Calculated properties

| formula | symmetry | theory | ħω_p [eV] | RMS Fermi velocity [×10⁵ m/s] | ρλ [×10⁻¹⁶ Ω m²] | minimum plasma frequency [eV] | ħω_p (max) [eV] | resistivity–mean free path product along the best axis [×10⁻¹⁶ Ω m²] |
|---|---|---|---|---|---|---|---|---|
| orthorhombic La2RuN3 | Immm | r²SCAN | 0.46 | 2.37 | 649 | 0.20 | 0.58 | 451 |
| Ca5AuSn4 | P4/mmm | r²SCAN | 5.41 | 9.06 | 16.6 | 2.19 | 6.44 | 12.0 |
| hexagonal Hf6WBi2 | P-62m | r²SCAN | 2.24 | 2.77 | 29.6 | 1.80 | 2.93 | 18.1 |
| HfMnAs | P21/m | r²SCAN | 2.02 | 2.34 | 30.8 | 1.75 | 2.32 | 24.4 |
| monoclinic Fe2Ni6Ir | C2/m | r²SCAN | 4.39 | 3.27 | 11.8 | 3.84 | 4.64 | 9.93 |
| orthorhombic Ni2GaGe2 | Pmmn | r²SCAN | 5.05 | 6.78 | 14.1 | 3.72 | 5.60 | 11.5 |
| orthorhombic SrCu4Si | Cmmm | r²SCAN | 5.80 | 6.95 | 11.0 | 4.62 | 6.48 | 9.02 |
| orthorhombic BaN2F | Pmmn | r²SCAN | 0.44 | 1.94 | 529 | 0.12 | 0.67 | 253 |